Task: estimate the r²SCAN + SOC result for hole carriers in gudmundite (FeSbS) (remark: The undoped crystal's own electrons and holes change the coefficient by 10 μV/K or more up to 10¹⁸ per cm³ at 600 K and up to 10²⁰ at 900 K, and the second set's often at heavier doping and lower temperature too. Those values, of which some even have their sign reversed, hang on the gap, and on giving electrons and holes the same relaxation time. r2SCAN usually makes a gap too narrow).
Answer: Seebeck coefficient at 300 K (doping 1e+18 per cm³) 696 μV/K, Seebeck coefficient at 300 K (doping 1e+19 per cm³) 498 μV/K, Seebeck coefficient at 300 K (doping 1e+20 per cm³) 307 μV/K and Seebeck coefficient at 300 K (doping 1e+21 per cm³) 147 μV/K